crystal	space group	theory	remark	total spin moment per formula unit [μB]
silver metaborate (AgBO2)	Cc, monoclinic	DFT (r2SCAN)	-	0.00
Co2NiGeSi2	P4/mmm, tetragonal	DFT (r2SCAN)	another spin order may be lower	1.31
Y2Hg3Pb3	Pmmm, orthorhombic	DFT (r2SCAN)	-	0.00
Na3Sr(BO3)2	P-3m1	DFT (r2SCAN)	-	1.00
BeBO2F	Cc, monoclinic	DFT (PBE)	-	0.00
MgS2	Pa-3, cubic	DFT (r2SCAN)	-	0.00
MgCu2-type TmPt2	-	DFT (PBEsol)	4f moments left out	0.00
YBiAl3Se5	P-31m	r2SCAN+rVV10	-	0.00
Ga2SbAs	I-42d, tetragonal	r2SCAN+rVV10	-	0.00
BaPdAl2O5	C2221, orthorhombic	DFT (r2SCAN)	-	0.00
eta-carbide W6Co6C	-	DFT (r2SCAN)	the magnetic order is undecided	9.57
Hf2Ta3Si4	Pnma, orthorhombic	DFT (r2SCAN)	-	0.00
Na3Er4CuPd24O32	Imm2, orthorhombic	DFT (PBEsol)	4f moments left out	0.00
TiVO4	Pmc21, orthorhombic	DFT (PBE)	other calculations of this phase find no net moment	0.99
Ba2RuSnO6	P4/mmm, tetragonal	DFT (PBEsol)	another spin order may be lower	1.70
CeMg2Ni9	R-3m, rhombohedral	DFT (r2SCAN)	-	2.51
Mo2AlSb3	P-4m2, tetragonal	DFT (PBEsol)	another spin order may be lower	0.88
VTaO4	P-4m2, tetragonal	PBE+U	another spin order may be lower	2.00
La3ThN4	Pm-3m	DFT (r2SCAN)	-	0.00
Li12Mg6Ga	R-3, rhombohedral	r2SCAN+rVV10	-	0.00
V7PbO12	C2/m, monoclinic	DFT (r2SCAN)	another spin order may be lower	2.8
Ra3Bi2O6	Cmcm, orthorhombic	DFT (r2SCAN)	-	0.00
RbMo2Br7	C2	r2SCAN+rVV10	-	0.00
U3Sb2N2	I4/mmm, tetragonal	DFT (PBE)	-	5.99